Calculated properties

formula, symmetry, theory, states at the Fermi level per eV per atom of its element (Sr 4d), states at the Fermi level per eV per atom of its element (Pd 4d), states at the Fermi level per eV per atom of its element (Bi 6s), states at the Fermi level per eV per atom of its element (Bi 6p)
SrPd2Bi2, P4/nmm, r2SCAN+rVV10, 0.37, 0.29, 0.049, 0.52